Simulation summary

r²SCAN gives CaRuO3 (Pnma, #62) a width of hyperbolic range of 0.00 eV and a mean interband ε2 from 800 to 2500 nm of 5.1.

PBEsol predicts that the MoIr3Al2(110) surface (P4/mmm, #123) (12.2 Å film) has a density of states within about 0.2 eV of the Fermi level of 0.532 states/eV per atom.

PBEsol+SOC predicts that Hf3FeIr2 (P4/mmm, #123) (-2.4% biaxial strain in the (001) plane) (remark: doubtful) has a magnetic moment of 0.12 μB per atom.

r²SCAN gives LaYPd3 (Cmcm, #63) a formation energy of -0.85 eV per atom.